DFT results

Crystal	Symmetry	Method	Stiffness coefficient c11 [GPa]	Stiffness coefficient c12 [GPa]	Stiffness coefficient c13 [GPa]	Stiffness coefficient c33 [GPa]	Stiffness coefficient c44 [GPa]	Stiffness coefficient c66 [GPa]
ScZr2Ga2	P4/mbm	DFT (r2SCAN)	178	61.3	81.1	152	94.7	75.4